Calculated properties

We ran PET-MAD, on structures that it relaxed and DFT didn't on a (111) slab of FeB (iron monoboride) in Cmcm (remark: on (111), next to B and Fe) and found that its energy of H2's fragments side by side by a learned potential, which relaxed the structures is -0.82 eV.